Task: estimate the r²SCAN result for BaAl2Si2 (#164).
Answer: Vzz at the Ba nucleus -6.17 ×10²¹ V/m², EFG asymmetry parameter η at the Ba site 0.00, absolute value of the nuclear quadrupole coupling constant of barium 35.2 MHz, frequency of the uppermost Ba NQR line 17.6 MHz, Vzz at the Al nucleus 0.07 ×10²¹ V/m² and EFG asymmetry parameter η at the Al site 0.00

Task: estimate the r2SCAN+rVV10 result for CsTlCaCl6 (#149).
Answer: centroid of the occupied Cl 3p PDOS (E_VBM = 0) -0.79 eV